## Ag₂CuAl (space group P4mm)
HSE06 results
unit cell volume (Z = 1): 61.91 Å³
volume per atom: 15.48 Å³

## In₂Al₃As₅ (space group I-4m2)
r2SCAN results
unit cell volume (20 atoms): 499.7 Å³
volume per atom: 24.98 Å³

## SrLaIr₂Ga₂ (space group P-3m1)
r2SCAN results
unit cell volume: 138.0 Å³
number of formula units Z: 1

## ScHfTi₄ (space group P-6)
PET-OMAD-S (machine-learned potential) results
unit cell volume (Z = 1): 111.1 Å³

## LiScO2 (space group I41/amd)
SevenNet-0+D3(BJ) (machine-learned potential) results
unit cell volume (Z = 4): 160.0 Å³

## YbAl₂Ge₂ (space group P-3m1)
r²SCAN+SOC results
unit cell volume (5 atoms): 103.5 Å³
volume per atom: 20.70 Å³

## A15 V3Ga (space group Pm-3n)
PBEsol results
unit cell volume (Z = 2): 106.6 Å³

## SbAsF₆ (space group Pm)
r²SCAN+D4 results
unit cell volume: 129.4 Å³
number of formula units Z: 1

## Zn3STe2 (space group P3m1)
Stillinger-Weber (force field) results
unit cell volume (Z = 1): 153.0 Å³
volume per atom: 25.50 Å³

## Ti₃TaIn₂C₂ (space group P3m1)
r²SCAN+rVV10 results
unit cell volume: 119.5 Å³
number of atoms in the cell: 8

## GeScSbTe₄ (space group R3m)
rev-vdW-DF2 results
unit cell volume (hexagonal axes): 629.3 Å³
number of formula units Z: 3

## TiSi₂O₆ (space group C2)
rigid-ion Morse (force field) results
unit cell volume (Z = 2): 258.4 Å³